{"compound": "ScTiIr", "space_group": "P-62m", "method": "r2SCAN meta-GGA", "cell volume (9 atoms) [Å³]": 162.8}
{"compound": "CuInAl", "space_group": "F-43m", "method": "GGA-PBE", "volume of the conventional unit cell [Å³]": 226.5, "number of atoms in the cell": 12}
{"compound": "Zr4CoNi", "space_group": "I422", "method": "EAM (force field)", "cell volume (Z = 2) [Å³]": 215.7}
{"compound": "AgTlSiSe4", "space_group": "I-4", "method": "r2SCAN meta-GGA", "cell volume [Å³]": 370.8, "number of atoms in the cell": 14, "volume per atom [Å³]": 26.49}
{"compound": "SrEuAu2Zn4Ge2", "space_group": "Amm2", "method": "GGA-PBEsol", "volume of the conventional unit cell [Å³]": 392.0, "number of formula units Z": 2}
{"compound": "cementite-type Cr3C", "method": "PET-OMat-S (machine-learned potential)", "cell volume V (Z = 4) [Å³]": 155.3}
{"compound": "As4S3Te3", "space_group": "Immm", "method": "DFT-LDA", "unit cell volume [Å³]": 435.5, "number of formula units Z": 2}
{"compound": "BST 50/50 (BaSrTi2O6)", "space_group": "I4mm", "method": "r2SCAN meta-GGA", "unit cell volume (20 atoms) [Å³]": 249.2}
{"compound": "MgTiAg4", "space_group": "Cmmm", "method": "SevenNet-0 (machine-learned potential)", "cell volume V (12 atoms) [Å³]": 215.6}
{"compound": "Sr6Ca12Mg", "space_group": "R-3", "method": "r2SCAN meta-GGA", "cell volume (hexagonal axes) [Å³]": 2682, "number of formula units Z": 3, "volume per atom [Å³]": 47.05}
{"compound": "K3C4S", "space_group": "R-3m", "method": "r²SCAN+rVV10", "volume of the unit cell (hexagonal axes) [Å³]": 1137, "number of atoms in the cell": 48}
{"compound": "21R-SiC", "space_group": "R3m", "method": "PET-OMAD-S+D3(BJ) (machine-learned potential)", "volume of the unit cell (hexagonal axes) [Å³]": 427.0, "number of formula units Z": 21, "volume per atom [Å³]": 10.17}
{"compound": "Zr2TcIr", "space_group": "Fm-3m", "method": "r2SCAN meta-GGA", "cell volume V [Å³]": 281.8, "number of formula units Z": 4}
{"compound": "NbAs", "space_group": "I41md", "method": "LAK", "unit cell volume [Å³]": 146.3, "number of atoms in the cell": 8}
{"compound": "Rb3BO3", "space_group": "P63/m", "method": "GGA-PBE", "cell volume V (14 atoms) [Å³]": 348.7}
{"compound": "Na3In2Hf4N8F", "space_group": "R-3m", "method": "HSE06 hybrid DFT", "unit cell volume (hexagonal axes) [Å³]": 717.1, "number of atoms in the cell": 54, "volume per atom [Å³]": 13.28}
{"compound": "HfZr3Se8", "space_group": "R-3m", "method": "GGA-PBEsol", "volume of the conventional unit cell (hexagonal axes) [Å³]": 761.9, "number of atoms in the cell": 36}
{"compound": "Ba2HgBi2", "space_group": "Ibam", "method": "GGA-PBEsol", "cell volume V [Å³]": 776.5, "number of atoms in the cell": 20}
{"compound": "PbMn7O12", "space_group": "Im-3", "method": "r2SCAN meta-GGA", "volume of the conventional unit cell (Z = 2) [Å³]": 408.0, "volume per atom [Å³]": 10.20}
{"compound": "Ti2PSe2", "space_group": "R-3m", "method": "GGA-PBEsol", "unit cell volume (hexagonal axes) [Å³]": 275.7, "number of atoms in the cell": 15}
{"compound": "Li2TaNbO6", "space_group": "Amm2", "method": "revPBE", "cell volume (20 atoms) [Å³]": 297.8, "volume per atom [Å³]": 14.89}
{"compound": "Ru3Co4Cu", "space_group": "Cm", "method": "GGA-PBEsol", "cell volume V (16 atoms) [Å³]": 187.9}
{"compound": "cobalt(II) metasilicate (CoSiO3)", "space_group": "Pmma", "method": "r²SCAN+rVV10", "cell volume [Å³]": 109.6, "number of atoms in the cell": 10}
{"compound": "1T-nickel ditelluride", "method": "BLYP", "cell volume V [Å³]": 80.64, "number of atoms in the cell": 3}